CaPt₂AlGe (P4/nmm) | r2SCAN | hyperbolic window width 0.00 eV | mean imaginary part of the interband dielectric function from 800 to 2500 nm 38
LaSnSb (Cmcm) | r2SCAN+rVV10 | hyperbolic window width 0.00 eV | mean imaginary part of the interband dielectric function from 800 to 2500 nm 44
ScAg₈In₂ (C2/m) | r2SCAN | hyperbolic window width 0.00 eV | mean imaginary part of the interband dielectric function from 800 to 2500 nm 54
Sr₅MgIn₄ (P4/mmm) | r2SCAN | hyperbolic window width 0.00 eV | mean imaginary part of the interband dielectric function from 800 to 2500 nm 23
SrMg₂Zn₉ (R3̄m) | r2SCAN | hyperbolic window width 0.00 eV | mean imaginary part of the interband dielectric function from 800 to 2500 nm 60
SrIn₂Bi (P4/mmm) | r2SCAN+rVV10 | hyperbolic window width 0.00 eV | mean imaginary part of the interband dielectric function from 800 to 2500 nm 53
Ag₃ZnAl₂ (Imma) | r2SCAN | hyperbolic window width 0.00 eV | mean imaginary part of the interband dielectric function from 800 to 2500 nm 41
Mg₆NbGa₁₂ (R3̄) | r2SCAN | hyperbolic window width 0.00 eV | mean imaginary part of the interband dielectric function from 800 to 2500 nm 96
La₄Ag (I4/mmm) | r2SCAN | hyperbolic window width 0.00 eV | mean imaginary part of the interband dielectric function from 800 to 2500 nm 39
Au₅Ge₂Bi₂ (C2/m) | r2SCAN | hyperbolic window width 0.00 eV | mean imaginary part of the interband dielectric function from 800 to 2500 nm 48
Mg₈PtIn₂ (Immm) | r2SCAN | hyperbolic window width 0.00 eV | mean imaginary part of the interband dielectric function from 800 to 2500 nm 33
La₃Bi₇ (Cmmm) | r2SCAN+rVV10 | hyperbolic window width 0.00 eV | mean imaginary part of the interband dielectric function from 800 to 2500 nm 47